Calculated properties

compound; symmetry; method; result
KNaRbIrH₆; F4̄3m, cubic; GGA-PBEsol; "unit cell volume (Z = 4) 571.2 Å³; volume per atom 14.28 Å³"
TbCuAs₂; P4/nmm, tetragonal; r²SCAN; unit cell volume (8 atoms) 149.8 Å³